First-principles data

purple plague, (311)-cut slab, thickness of about 13 Å, with substitution of the outermost Al by Ga by PBEsol => nearest-neighbor distance averaged over all atoms 2.571 angstrom, thickness t measured between outermost atomic centres 11.78 angstrom, substituent–host NN distance in the slab 2.560 angstrom
Br6Ce2K in C2/m by HSE06 => theoretical minimum vertical gap between the valence and conduction bands 0.75 eV
Cs2CdZnSb2 in Ibam by r2SCAN+rVV10 => lightness (L*) 69, a* value -4, b* -7, CIE 1976 a,b chroma 8
Mg4Rh7As6 in Im-3m, neutral As vacancy, 34-atom cell, from the pure elements by PBEsol => E_f 2.23 eV
W2C in P-31m, dilute Ca solute on W's site by r2SCAN (remark: with a chemical potential of 0.0 eV for the replaced atom) => solution enthalpy referenced to the pure solute element 1.03 eV
La2O6PtZn in P21/c, point defect Li_{Zn} by r2SCAN with HSE06 band edges (remark: further charges may be stable) => number of unpaired electrons in the 0 charge state 1, number of unpaired electrons in the -1 charge state 0.00
Al3Cu2Y in P6/mmm by r2SCAN => K_0 108 GPa
Ag11In4Mg9 in Cmmm by r2SCAN => ⟨q_Bader⟩(Mg) 1.54 e, ⟨q_Bader⟩(Ag) -1.18 e, ⟨q_Bader⟩(In) -0.21 e
MgHfIr2 in P4/mmm by r2SCAN => (ρλ)_max (worst transport axis) 64.5 ×10⁻¹⁶ Ω m²
CCrInSc2 in P4/mmm by r2SCAN => C_abs/V of a small sphere in water (400–700 nm) 13 μm²/μm³, C_abs/V of a small sphere in water (700–1350 nm) 7.3 μm²/μm³
magnetoplumbite (lead hexaferrite) by revPBE => Fe spin moment 3.62 μ_B, O spin moment 0.41 μ_B
spinel CdS4Y2 in Fd-3m, (1 1 0) surface plane, top layer a half-occupied layer of Y, then S by r2SCAN+rVV10 => Y surface-atom displacement along the outward normal, referenced to the slab center -0.16 angstrom